First-principles data

Q: What does r2SCAN give for Pb12Zr36O11N (space group P2/m) (spin-paired calculation)?
A: The cell volume per atom is 19 Å³/atom.

Task: estimate the r2SCAN result for GaAu2Ca (space group Pnma).
Answer: ε″ (interband, 0.5 eV) 50, ε″ (interband, 0.75 eV) 46, ε″ (interband, 1 eV) 50, ε″ (interband, 1.25 eV) 27, ε″ (interband, 1.5 eV) 24 and ε″ (interband, 2 eV) 19

Task: estimate the HSE06 result for SnCaTeO6 (space group P312).
Answer: calculated minimum direct band gap 4.938 eV

Task: estimate the r2SCAN result for Zn2Mg3Ca4 (space group C2/m).
Answer: elastic stiffness C44 26.0 GPa, elastic stiffness C55 12.5 GPa, elastic stiffness C66 28.7 GPa, elastic stiffness C15 -1.2 GPa, elastic stiffness C25 -1.5 GPa and elastic stiffness C35 7.0 GPa

Q: What does r2SCAN give for IrNiTiMg (space group F-43m) (remark: metallic, and in good metals electrons carry most of the heat)?
A: The speed of longitudinal sound waves is 4.81 km s⁻¹ and the minimum phonon thermal conductivity is 0.85 W/m·K.

Q: What does r2SCAN give for La4CNF2 (space group P2/m)?
A: The ε″ (interband, 3 eV) is 3.2 and the ε″ (interband, 5 eV) is 6.2.

Q: What does r2SCAN give for Au2PtCa3 (space group Cmmm)?
A: The density of states at the Fermi level is 0.53 per eV per atom.

Q: What does r2SCAN give for In5Ir6B2 (space group P-62m)?
A: The rigidity modulus is 73.4 GPa, the Young's modulus (Y) is 193 GPa, the Poisson ratio (ν) is 0.32, the ρ is 13.5 g/cm^3, the B is 174 GPa and the elastic anisotropy (universal index) is 0.20.

Q: What does PBEsol give for neutral V_Sn (6-fold site) in SnHgRbCs (space group Amm2) (32 atoms per supercell)?
A: The mean radial shift ⟨Δr⟩ of the defect's first neighbours (negative if inward) is -0.386 Å and the max. displacement of host atoms is 0.404 Å.

Task: estimate the r²SCAN+rVV10 shifted to the HSE06 gap result for Ga2MgI8 (space group C2/m).
Answer: static refractive index n(0) 2.08, high-frequency dielectric constant ε∞ 4.33, real part of the complex refractive index at 589 nm 2.17, zero-frequency electronic birefringence Δn(0) 0.095, 589 nm birefringence 0.114 and Abbe number 15

Task: estimate the r²SCAN+U result for CoAsO4 (space group I41md).
Answer: percentage change in lattice constant a for a volume change of 1% 0.40 and percentage change in lattice constant c for a volume change of 1% 0.20

Task: estimate the HSE06 result for PtCs2I4Br2 (space group I4/mmm).
Answer: calculated smallest valence-to-conduction band separation at the same k-point 1.19 eV, calculated band gap with SOC 1.01 eV and calculated direct gap Eg,dir with spin-orbit coupling included 1.24 eV